We ran r2SCAN-L on AlAsSeZn (space group R3m) and found that its cell volume (hexagonal axes, 12 atoms) is 273.7 Å³.

When InRu₃Sc₂ (space group Cmmm) is calculated with PBEsol, the cell volume is 191.5 Å³, the number of formula units Z is 2 and the volume per atom is 15.96 Å³.

We ran r2SCAN on CsF₆Ta (space group R3̄) and found that its cell volume (hexagonal axes) is 435.6 Å³ and its number of atoms in the cell is 24.

When Bi₃O₂S₃ (space group I4/mmm) is calculated with PET-OMat-S+D3(BJ) (machine-learned potential), the cell volume (32 atoms) is 654.2 Å³.

We ran MACE-MPA-0 (machine-learned potential) on CdH₂I₃ORb (space group Cc) and found that its cell volume (32 atoms) is 1094 Å³.

We ran r2SCAN on WGe2 (space group Pnma) and found that its cell volume is 188.8 Å³, its number of formula units Z is 4 and its volume per atom is 15.74 Å³.

When Cu₃Ni₂ (space group R3̄m) is calculated with r2SCAN, the cell volume (hexagonal axes, Z = 3) is 165.6 Å³ and the volume per atom is 11.04 Å³.

We ran PBEsol on BRuY (space group P6̄2m) and found that its cell volume is 130.6 Å³, its number of formula units Z is 3 and its volume per atom is 14.51 Å³.

When BeHg₃Mg₈Se₁₂ (space group P1) is calculated with HSEsol, the cell volume (24 atoms) is 612.2 Å³.

When fluorite-type F₂Sr is calculated with r2SCAN+rVV10, the cell volume is 192.4 Å³, the number of atoms in the cell is 12 and the volume per atom is 16.03 Å³.

When LaN (space group P6₃/mmc) is calculated with SCAN+rVV10, the cell volume (Z = 2) is 84.90 Å³.

When CaCoF₄ (space group I4₁/a) is calculated with r2SCAN, the cell volume is 300.4 Å³ and the number of formula units Z is 4.

When GaAl3PSb2As (space group Pm) is calculated with r2SCAN, the cell volume is 201.8 Å³ and the number of atoms in the cell is 8.

We ran r2SCAN+rVV10 on BaSe₂ (space group Cm) and found that its cell volume is 428.2 Å³ and its number of formula units Z is 4.

We ran r2SCAN+rVV10 on CMgO₃ (space group R32) and found that its cell volume (hexagonal axes, 60 atoms) is 575.4 Å³.

We ran PBEsol on AlCo₃ (space group Fm3̄m) and found that its cell volume (Z = 4) is 175.6 Å³.

We ran SCAN on Ba4Ga4SnSe12 (space group P-421c) and found that its cell volume (Z = 2) is 1233 Å³.

We ran MS2 on CaHg₂ (space group P6/mmm) and found that its cell volume (Z = 1) is 75.07 Å³.

When Cu (space group Fm3̄m) is calculated with PBEsol, the cell volume is 45.84 Å³ and the number of atoms in the cell is 4.

We ran MACE-MPA-0 (machine-learned potential) on Al₃GaIn₃P₇ (space group R3m) and found that its cell volume (hexagonal axes) is 973.6 Å³ and its number of formula units Z is 3.

We ran MACE-MPA-0 (machine-learned potential) on Mn3Co2NiGe6 (space group Cmmm) and found that its cell volume (Z = 2) is 345.6 Å³.

When AsGa₄N₃ (space group Pmm2) is calculated with PBE, the cell volume is 113.4 Å³ and the number of atoms in the cell is 8.

We ran vdW-DF-cx on CdCl2 (space group R-3m) and found that its cell volume (hexagonal axes, Z = 3) is 221.9 Å³.

We ran r2SCAN on Hf₅Rh₄Ti (space group P4/mmm) and found that its cell volume is 177.0 Å³ and its number of formula units Z is 1.

We ran HSE03 on Ge₂LaMn₂N (space group Cmmm) and found that its cell volume is 203.4 Å³, its number of formula units Z is 2 and its volume per atom is 16.95 Å³.

We ran r2SCAN on Pb₂SnSr₃Te₆ (space group C2/m) and found that its cell volume is 868.8 Å³, its number of atoms in the cell is 24 and its volume per atom is 36.20 Å³.

We ran r2SCAN on RbNa2HgF8 (space group P-1) and found that its cell volume is 198.2 Å³ and its number of atoms in the cell is 12.

We ran PBE+D3(BJ) on Bi2Sb2Se3Te3 (space group Cm) and found that its cell volume is 606.6 Å³ and its number of formula units Z is 2.

We ran rVV10 on FHO (space group P2₁2₁2₁) (remark: doubtful: two programs disagree under rVV10) and found that its cell volume (12 atoms) is 111.2 Å³ and its volume per atom is 9.271 Å³.

When AcMo₂O₈Sr (space group I4̄m2) is calculated with r2SCAN+U, the cell volume is 409.9 Å³, the number of formula units Z is 2 and the volume per atom is 17.08 Å³.

When half-Heusler CoSbTi is calculated with PBEsol, the cell volume (Z = 4) is 196.9 Å³.

When Bi₂Cu₂Nb₃ (space group I4/mmm) is calculated with r2SCAN, the cell volume (14 atoms) is 292.7 Å³.